Within r2SCAN meta-GGA, Cr3RhN (chromium rhodium nitride) (Pm-3m) is found to have a conventional cell volume of 60.55 Å³ and a number of atoms in the cell of 5.
C49 ZrSi2 was studied in vdW-DF2, where its unit-cell volume (Z = 4) equals 217.0 Å³ and its volume per atom equals 18.08 Å³.
Ag5Sn (R32) was studied in PET-MAD-S 1.6 (machine-learned potential), where its conventional cell volume (hexagonal axes, Z = 3) equals 329.2 Å³ and its volume per atom equals 18.29 Å³.
Cu3Si2 (copper silicide) (R-3c) was studied in r2SCAN meta-GGA, where its cell volume V (hexagonal axes, 30 atoms) equals 408.6 Å³ and its volume per atom equals 13.62 Å³.
SrNiH6 (R-3m) was studied in HSE06 hybrid DFT, where its cell volume (hexagonal axes, Z = 3) equals 225.7 Å³ and its volume per atom equals 9.406 Å³.
MgCdTe2 (magnesium cadmium telluride) (P-4m2) was studied in PET-OMat-S (machine-learned potential), where its volume of the unit cell equals 141.7 Å³, its number of formula units Z equals 1 and its volume per atom equals 35.41 Å³.
ScTa3Zr2 intermetallic (P-62m) was studied in PET-OMat-S (machine-learned potential), where its cell volume equals 123.6 Å³, its number of atoms in the cell equals 6 and its volume per atom equals 20.60 Å³.
Lu2NiCoO6 (lutetium nickel cobalt oxide) (P2_1/c) was studied in r2SCAN+U, where its cell volume (20 atoms) equals 206.8 Å³ and its volume per atom equals 10.34 Å³.
Within r2SCAN meta-GGA, Ti3Tc2Sn intermetallic (P-3m1) is found to have a cell volume V (6 atoms) of 95.88 Å³.
NbCoAl5 intermetallic (P4/mmm) was studied in PET-OMat-S (machine-learned potential), where its cell volume equals 108.6 Å³ and its number of formula units Z equals 1.
ZnSnSeTe (P-6m2) was studied in rev-vdW-DF2, where its cell volume (Z = 2) equals 273.0 Å³.
Within PW91, ZnSe (zinc selenide) is found to have a unit-cell volume (8 atoms) of 186.9 Å³.
Within DFT-LDA, Ba2MgCd3Ge4 (barium magnesium cadmium germanide) (C222) is found to have a volume of the unit cell of 465.5 Å³, a number of formula units Z of 2 and a volume per atom of 23.28 Å³.
Within r2SCAN meta-GGA, Sc4PTe4 (C2/m) is found to have a unit cell volume (18 atoms) of 468.4 Å³ and a volume per atom of 26.02 Å³.
TbNb4S8 (terbium niobium sulfide) (P6_3/mmc) was studied in r2SCAN meta-GGA, where its conventional cell volume equals 540.0 Å³, its number of atoms in the cell equals 26 and its volume per atom equals 20.77 Å³.
ZnCH2F4 (F-43m) was studied in r2SCAN meta-GGA, where its unit cell volume (64 atoms) equals 722.6 Å³ and its volume per atom equals 11.29 Å³.
IrZr6TeSe (P-62c) was studied in DFT (PBEsol), where its cell volume (Z = 2) equals 365.8 Å³ and its volume per atom equals 20.32 Å³.
Within DFT (PBE), In2MnFeO6 (indium manganese iron oxide) (P-6m2) is found to have a unit cell volume of 121.4 Å³ and a number of atoms in the cell of 10.
ZnCa2Ge3H2 (Pm) was studied in DFT (PBE), where its cell volume V equals 142.9 Å³ and its number of atoms in the cell equals 8.
Within HISS+SOC, HfMoV4 (F-43m) is found to have a conventional cell volume of 352.9 Å³ and a number of atoms in the cell of 24.
Within r2SCAN meta-GGA, Hf2Co6B (Fm-3m) is found to have a cell volume V (Z = 4) of 417.8 Å³ and a volume per atom of 11.61 Å³.
SrTiO3 (strontium titanium oxide) (R3m) was studied in DFT (PBEsol), where its unit cell volume (hexagonal axes) equals 177.6 Å³ and its number of atoms in the cell equals 15.
Within PET-OMat-S (machine-learned potential), ZrNiSi2 (Pmn21) is found to have a volume of the unit cell of 115.8 Å³ and a number of formula units Z of 2.
Within PET-MAD-S 1.6 (machine-learned potential), Ba2NH (P-3m1) is found to have a unit cell volume of 92.62 Å³ and a number of atoms in the cell of 4.
Within r2SCAN meta-GGA, AgAlGeSe4 (I-4) is found to have a unit cell volume of 356.3 Å³ and a number of formula units Z of 2.
Within DFT (PBEsol), Hg3Mg3ZnSe7 (mercury magnesium zinc selenide) (R3) is found to have a unit-cell volume (hexagonal axes, Z = 3) of 1118 Å³.
CuNaH2S2 (Pm) was studied in DFT (PBEsol), where its unit-cell volume (Z = 1) equals 93.83 Å³ and its volume per atom equals 15.64 Å³.
CdI2-type TiTe2 was studied in rVV10, where its unit cell volume equals 83.92 Å³ and its number of atoms in the cell equals 3.
Within BEEF-vdW, ZrNb2Mn3 intermetallic (I4/mmm) is found to have a unit cell volume (24 atoms) of 358.9 Å³.
Within r2SCAN meta-GGA, RbCu2Br3 (Cmcm) is found to have a unit cell volume of 684.0 Å³ and a number of atoms in the cell of 24.
γ-GaSe was studied in PBE+D3(BJ), where its unit-cell volume (hexagonal axes) equals 294.4 Å³ and its number of formula units Z equals 6.
Within PET-OMat-S (machine-learned potential), GaInNSb (Pmn2_1) (remark: doubtful: it relaxed to a cell whose proportions differ from the given one's by over 8%) is found to have a unit-cell volume of 167.9 Å³, a number of atoms in the cell of 8 and a volume per atom of 20.99 Å³.